r²SCAN gives Ca2Pt5Si2 (P4/mmm, no. 123) a distance between the nearest platinum and silicon atoms of 2.37 angstrom and a distance between the nearest calcium and platinum atoms of 2.92 angstrom.
r2SCAN+rVV10 gives C4H7N5O (P-1, no. 2) a distance between the nearest hydrogen and nitrogen atoms of 1.01 angstrom, a distance between the nearest carbon and hydrogen atoms of 1.09 angstrom, a distance between the nearest carbon and oxygen atoms of 1.22 angstrom and a distance between the nearest carbon and nitrogen atoms of 1.32 angstrom.
r2SCAN+rVV10 gives C20H20F6PS12 (P1, no. 1) a distance between the nearest carbon and hydrogen atoms of 1.08 angstrom, a nearest-neighbour spacing d(C–C) of 1.34 angstrom, a distance between the nearest phosphorus and fluorine atoms of 1.61 angstrom and a distance between the nearest carbon and sulfur atoms of 1.73 angstrom.
r2SCAN+rVV10 predicts that C4H8N2O4 (Pbca, no. 61) has a distance between the nearest hydrogen and oxygen atoms of 1.00 angstrom, a distance between the nearest hydrogen and nitrogen atoms of 1.02 angstrom, a distance between the nearest carbon and hydrogen atoms of 1.10 angstrom and a distance between the nearest carbon and oxygen atoms of 1.24 angstrom.
r²SCAN gives Co2NiTi5Zr2 (P4/mbm, no. 127) a distance between the nearest titanium and cobalt atoms of 2.43 angstrom, a distance between the nearest titanium and nickel atoms of 2.62 angstrom and a distance between the nearest zirconium and cobalt atoms of 2.81 angstrom.
r²SCAN predicts that Mg14CuZn (P-6m2) has a distance between the nearest magnesium and copper atoms of 3.01 angstrom, a nearest-neighbour spacing d(Mg–Mg) of 3.02 angstrom and a distance between the nearest magnesium and zinc atoms of 3.06 angstrom.
r2SCAN+rVV10 gives LaLi2Te4Y (P2/m, no. 10) a distance between the nearest lithium and tellurium atoms of 3.01 angstrom, a distance between the nearest yttrium and tellurium atoms of 3.09 angstrom and a distance between the nearest lanthanum and tellurium atoms of 3.19 angstrom.
r2SCAN+rVV10 gives ordered W0.5Mo0.5Te0.5Se1.5 (P3m1, no. 156) a distance between the nearest molybdenum and selenium atoms of 2.54 angstrom, a distance between the nearest tungsten and selenium atoms of 2.54 angstrom and a distance between the nearest tungsten and tellurium atoms of 2.70 angstrom.
r²SCAN predicts that Ir2La2Sn (Immm, no. 71) has a nearest-neighbour spacing d(Ir–Ir) of 2.58 angstrom, a distance between the nearest iridium and tin atoms of 2.80 angstrom and a distance between the nearest lanthanum and iridium atoms of 3.11 angstrom.
r2SCAN+rVV10 predicts that Br6Cs2Rh (Fm-3m, no. 225) has a distance between the nearest rhodium and bromine atoms of 2.49 angstrom and a distance between the nearest cesium and bromine atoms of 3.73 angstrom.
r²SCAN predicts that Ba3CuO9Sb2 (Cmc21, no. 36) has a distance between the nearest antimony and oxygen atoms of 1.93 angstrom, a distance between the nearest copper and oxygen atoms of 1.98 angstrom and a distance between the nearest barium and oxygen atoms of 2.67 angstrom.
r2SCAN+rVV10 gives Br6NpSe4 (P-1, no. 2) a nearest-neighbour spacing d(Se–Se) of 2.32 angstrom and a distance between the nearest neptunium and bromine atoms of 2.73 angstrom.
r²SCAN predicts that Cu2Zn(PO4)(OH)3·2H2O (P21/c, no. 14) has a distance between the nearest hydrogen and oxygen atoms of 0.97 angstrom, a distance between the nearest phosphorus and oxygen atoms of 1.54 angstrom, a distance between the nearest copper and oxygen atoms of 1.93 angstrom and a distance between the nearest zinc and oxygen atoms of 1.93 angstrom.
r²SCAN predicts that Bi2InPd3 (Cmcm, no. 63) has a distance between the nearest palladium and indium atoms of 2.75 angstrom and a distance between the nearest palladium and bismuth atoms of 2.80 angstrom.
r²SCAN gives CrMnIr6 (P4/mmm) a nearest-neighbour spacing d(Ir–Ir) of 2.67 angstrom, a distance between the nearest chromium and iridium atoms of 2.68 angstrom and a distance between the nearest manganese and iridium atoms of 2.69 angstrom.
r2SCAN+rVV10 gives C12H12Br4CuN2 (P-1, no. 2) a distance between the nearest hydrogen and carbon atoms of 1.08 angstrom, a distance between the nearest nitrogen and carbon atoms of 1.33 angstrom, a nearest-neighbour spacing d(C–C) of 1.38 angstrom, a distance between the nearest carbon and bromine atoms of 1.90 angstrom, a distance between the nearest nitrogen and copper atoms of 1.96 angstrom and a distance between the nearest copper and bromine atoms of 2.43 angstrom.
r2SCAN+rVV10 predicts that Br8EuK6 (Fm-3m, no. 225) has a distance between the nearest europium and bromine atoms of 3.02 angstrom and a distance between the nearest potassium and bromine atoms of 3.26 angstrom.
r²SCAN predicts that Au2Sr4Zn (R-3m, no. 166) has a distance between the nearest gold and zinc atoms of 2.55 angstrom and a distance between the nearest strontium and gold atoms of 3.27 angstrom.
r2SCAN+rVV10 gives SrGeAs2 (I-42d) a distance between the nearest germanium and arsenic atoms of 2.41 angstrom and a distance between the nearest strontium and arsenic atoms of 3.14 angstrom.
r²SCAN predicts that Au2In5Sc4 (P2/m, no. 10) has a nearest-neighbour spacing d(Au–Au) of 2.79 angstrom, a distance between the nearest scandium and gold atoms of 2.80 angstrom, a distance between the nearest gold and indium atoms of 2.87 angstrom and a nearest-neighbour spacing d(In–In) of 3.01 angstrom.
r²SCAN gives Al10CaMn2 (Cmcm, no. 63) a distance between the nearest manganese and aluminum atoms of 2.57 angstrom, a nearest-neighbour spacing d(Al–Al) of 2.60 angstrom and a distance between the nearest calcium and aluminum atoms of 3.15 angstrom.
r2SCAN+rVV10 gives Cu3La4Sb8 (I-42m, no. 121) a distance between the nearest copper and antimony atoms of 2.60 angstrom, a nearest-neighbour spacing d(Sb–Sb) of 3.13 angstrom and a distance between the nearest lanthanum and copper atoms of 3.27 angstrom.
r2SCAN+rVV10 predicts that C6H12N2S2 (P21/c) has a distance between the nearest hydrogen and nitrogen atoms of 1.02 angstrom, a distance between the nearest carbon and hydrogen atoms of 1.09 angstrom and a distance between the nearest carbon and sulfur atoms of 1.82 angstrom.
r2SCAN+rVV10 predicts that C20H20MnN6O10 (P-1, no. 2) has a distance between the nearest oxygen and hydrogen atoms of 0.98 angstrom, a distance between the nearest nitrogen and hydrogen atoms of 1.02 angstrom, a distance between the nearest carbon and hydrogen atoms of 1.07 angstrom, a distance between the nearest oxygen and nitrogen atoms of 1.23 angstrom, a distance between the nearest carbon and oxygen atoms of 1.26 angstrom and a distance between the nearest carbon and nitrogen atoms of 1.33 angstrom.
r²SCAN predicts that F2LaS2Y (P4mm, no. 99) has a distance between the nearest yttrium and fluorine atoms of 2.49 angstrom, a distance between the nearest lanthanum and fluorine atoms of 2.55 angstrom and a distance between the nearest yttrium and sulfur atoms of 2.82 angstrom.
r2SCAN+U gives NiO14P5 (P21/c, no. 14) a distance between the nearest phosphorus and oxygen atoms of 1.46 angstrom and a distance between the nearest nickel and oxygen atoms of 2.03 angstrom.
r2SCAN+rVV10 gives C9H8N3O5SV (P21/m) a distance between the nearest carbon and sulfur atoms of 1.71 angstrom.
r2SCAN+rVV10 gives C28H28O2P2 (P-1, no. 2) a distance between the nearest carbon and hydrogen atoms of 1.08 angstrom, a nearest-neighbour spacing d(C–C) of 1.39 angstrom and a distance between the nearest phosphorus and oxygen atoms of 1.50 angstrom.
r²SCAN gives La2ScRh4Ga3 (P-4m2) a distance between the nearest rhodium and gallium atoms of 2.47 angstrom, a distance between the nearest scandium and rhodium atoms of 2.63 angstrom and a distance between the nearest lanthanum and gallium atoms of 3.25 angstrom.
r2SCAN+U predicts that Cu2F6Y (C2/m, no. 12) has a distance between the nearest copper and fluorine atoms of 1.98 angstrom and a distance between the nearest yttrium and fluorine atoms of 2.20 angstrom.
r2SCAN+rVV10 gives AsEu2OSbSr2 (I4mm, no. 107) a distance between the nearest europium and oxygen atoms of 2.41 angstrom, a distance between the nearest strontium and oxygen atoms of 2.54 angstrom, a distance between the nearest strontium and arsenic atoms of 3.17 angstrom and a distance between the nearest strontium and antimony atoms of 3.34 angstrom.
r2SCAN+rVV10 predicts that Cl6LiNa2Sb (R3, no. 146) has a distance between the nearest lithium and chlorine atoms of 2.50 angstrom, a distance between the nearest antimony and chlorine atoms of 2.64 angstrom and a distance between the nearest sodium and chlorine atoms of 2.72 angstrom.